Computed values

- orthorhombic Ti<sub>3</sub>GeO<sub>8</sub> (Immm, no. 71): HSEsol total magnetic moment 0.00 μB per formula unit